crystal	theory	remark	result
Fm-3m VN(100) on Fm-3m PbS(100), fit 2	r2SCAN+rVV10 with HSE06 band edges	this method failed a lab check: a barrier's change between two metals on one substrate	Schottky barrier Φp 0.606 eV
amorphous Mg0.7La0.3O1.15 on GaN	r2SCAN with hybrid band edges	a learned potential made the glass	valence band offset (barrier for holes) 1.143 eV
amorphous Ta0.6Si0.4O2.3 on GaN	r2SCAN with hybrid band edges	a learned potential made the glass	valence band offset (barrier for holes) 1.40 eV
TlSi on amorphous Al2O3	r2SCAN with HSE06 band edges	a learned potential made the glass; doubtful	Schottky barrier Φp 4.274 eV